DFT results

Crystal	Space group	Theory	Formation energy [eV/atom]
Y4MgO4Se3	R-3m	r²SCAN	-3.10
CaMg2SbN	P4/mmm	LAK	-0.75
ordered AlAs0.75P0.25	P-43m	PET-OMat-S+D3(BJ) (machine-learned potential)	-0.45
CaIn6Sn2	Fmmm	r²SCAN	-0.14